Q: What does r²SCAN give for LaO₆PuSr₂ (P2₁/c, #14)?
A: The volume per atom is 16 Å³ per atom.

Q: What does r²SCAN+rVV10 give for P₂PtSY₂ (C2/m, #12)?
A: The volume per atom is 23 Å³ per atom.